Within hybrid DFT (HSE06), gallium(III) antimonide (GaSb) (temperature: 300) is found to have a lattice thermal conductivity along the c axis at 300 K (BTE, HSE06) of 39.16 W/m-K. Experimentally, it has a thermal conductivity of 32 W/(m K).
Within hybrid DFT (HSE06), Cu3Ta7O19 (P-1) (temperature: 300) is found to have a lattice thermal conductivity along the c axis at 300 K (BTE, HSE06) of 3.94 W/m-K.
monoclinic W₂BaO₆ (C2/m, No. 12) (temperature: 300) was studied in hybrid DFT (HSE06), where its lattice thermal conductivity along the c axis at 300 K (BTE, HSE06) equals 2.90 W/m-K.
cristobalite-type boron arsenate (I4̄, No. 82) (temperature: 300) was studied in hybrid DFT (HSE06), where its lattice thermal conductivity along the c axis at 300 K (BTE, HSE06) equals 35.05 W/m-K.
Within hybrid DFT (HSE06), orthorhombic dilithium metasilicate (Li₂SiO₃) (Cmc2₁, No. 36) (temperature: 300) is found to have a lattice thermal conductivity along the c axis at 300 K (BTE, HSE06) of 14.11 W/m-K.
tetragonal aluminium antimonate (AlSbO₄) (I4₁md, No. 109) (temperature: 300) was studied in hybrid DFT (HSE06), where its lattice thermal conductivity along the c axis at 300 K (BTE, HSE06) equals 30.97 W/m-K.
orthorhombic SnAg₂Te₂Se (Cmc2₁, No. 36) (temperature: 300) was studied in hybrid DFT (HSE06), where its lattice thermal conductivity along the c axis at 300 K (BTE, HSE06) equals 0.83 W/m-K.
monoclinic Ag₂Ba₂Te₃ (C2/m, No. 12) (temperature: 300) was studied in hybrid DFT (HSE06), where its lattice thermal conductivity along the c axis at 300 K (BTE, HSE06) equals 0.47 W/m-K.